MACE-MPA-0 (machine-learned potential) predicts that monoclinic Sn$_{3}$Se$_{4}$ (C2/m, #12) has a unit-cell volume (Z = 2) of 409.5 Å³. HSEsol gives cubic Li$_{4}$GeSe$_{4}$ (P-43m, #215) a unit-cell volume (9 atoms) of 185.3 Å³. r2SCAN+U predicts that monoclinic V$_{2}$Ca$_{3}$Na$_{2}$F$_{12}$ (C2/m, #12) has a unit-cell volume of 525.2 Å³ and a number of atoms in the cell of 38. DFT (r2SCAN) gives triclinic SnIn$_{14}$MgO$_{24}$ (P-1, #2) a unit-cell volume of 517.2 Å³, a number of atoms in the cell of 40 and a volume per atom of 12.93 Å³. AM05 predicts that TiPdNiGa (F-43m) has a unit-cell volume of 216.3 Å³ and a number of atoms in the cell of 16. DFT-PBEsol gives hexagonal Mo$_{3}$W$_{2}$N$_{5}$ (P-6m2, #187) a unit-cell volume of 100.0 Å³ and a number of formula units Z of 1. r2SCAN+D4 predicts that triclinic ZrCl$_{3}$ (P-1, #2) has a unit-cell volume of 397.6 Å³ and a number of atoms in the cell of 16. r2SCANh predicts that hexagonal CuLu$_{3}$SiS$_{7}$ (P6$_{3}$, #173) has a unit-cell volume (24 atoms) of 464.2 Å³. DFT (r2SCAN) predicts that tetragonal CuLi$_{2}$NaH$_{4}$ (I-42m, #121) has a unit-cell volume (Z = 2) of 158.6 Å³. PET-MAD-S 1.6 (machine-learned potential) predicts that orthorhombic Y$_{2}$InSc$_{2}$N$_{5}$ (Immm, #71) has a unit-cell volume of 259.4 Å³ and a number of formula units Z of 2. r2SCAN+U+rVV10 predicts that triclinic W$_{7}$TaMnCa$_{7}$O$_{32}$ (P1, #1) has a unit-cell volume of 598.1 Å³, a number of formula units Z of 1 and a volume per atom of 12.46 Å³. hybrid DFT (HSE06) predicts that hexagonal AgSrAs (P6$_{3}$/mmc, #194) has a unit-cell volume of 150.4 Å³ and a number of atoms in the cell of 6.